Calculated properties

We ran HSE06 on the barium strontium titanium oxide Ba3SrTi4O10 (I4/mmm, No. 139) and found that its volume of the conventional unit cell is 503.9 Å³ and its number of formula units Z is 2. When intermetallic BaCuIn (P-6m2, No. 187) is calculated with LDA, the conventional cell volume is 82.52 Å³ and the number of atoms in the cell is 3. When the sodium lanthanum aluminum fluoride NaLaAlF7 (P21, No. 4) is calculated with r2SCANh, the unit cell volume (20 atoms) is 256.2 Å³. When Y2Ga2Al3As7 (R3m) is calculated with r2SCAN+D3(BJ), the unit cell volume (hexagonal axes, 42 atoms) is 1061 Å³. We ran r2SCAN on the silver vanadium sulfide AgV4S8 (C2/m, No. 12) and found that its unit cell volume (26 atoms) is 493.2 Å³. When the radium lead selenide Ra3Pb2Se2 (R-3m, No. 166) is calculated with r2SCAN+rVV10, the unit-cell volume (hexagonal axes) is 827.2 Å³, the number of atoms in the cell is 21 and the volume per atom is 39.39 Å³. When the indium aluminum phosphide InAlP2 (R3m, No. 160) is calculated with PBE, the cell volume (hexagonal axes) is 1130 Å³, the number of formula units Z is 12 and the volume per atom is 23.54 Å³. When the strontium lanthanum vanadium oxide SrLaVO4 (Aem2, No. 39) is calculated with PBE+U, the cell volume is 395.4 Å³, the number of atoms in the cell is 28 and the volume per atom is 14.12 Å³. When SrZrSbAsO8 (Cm) is calculated with r2SCAN, the cell volume is 373.5 Å³ and the number of formula units Z is 2. We ran r2SCAN+D3(BJ) on the hafnium tin sulfide HfSn2S6 (C2/m, No. 12) and found that its conventional cell volume (Z = 2) is 412.0 Å³. When intermetallic Ta2Mo5 (R-3m, No. 166) is calculated with MS0, the unit cell volume (hexagonal axes) is 336.8 Å³, the number of formula units Z is 3 and the volume per atom is 16.04 Å³. When intermetallic Cd2Al (P-62m, No. 189) is calculated with r2SCAN, the unit-cell volume is 189.1 Å³, the number of atoms in the cell is 9 and the volume per atom is 21.01 Å³. When cubic perovskite BaO3Sn is calculated with CHGNet 0.3.0 (machine-learned potential), the unit cell volume (5 atoms) is 73.44 Å³. When the tin oxide SnO2 (I-42d, No. 122) is calculated with HSE06, the cell volume V (Z = 4) is 279.3 Å³ and the volume per atom is 23.28 Å³. We ran PBEsol on the copper silver aluminum telluride CuAgAl2Te4 (Ama2, No. 40) and found that its cell volume V is 916.1 Å³, its number of formula units Z is 4 and its volume per atom is 28.63 Å³. When CdPbSTe (Pmmn, No. 59) is calculated with PET-OMAD-S (machine-learned potential), the unit cell volume (Z = 2) is 208.9 Å³.